Computed values

At the hybrid DFT (HSE06) level, ZrTeO5 (C2/c, #15) shows a calculated lowest direct bandgap of 4.12 eV, a calculated SOC-corrected band gap of 3.68 eV and a calculated minimum direct band gap with spin-orbit coupling of 4.13 eV.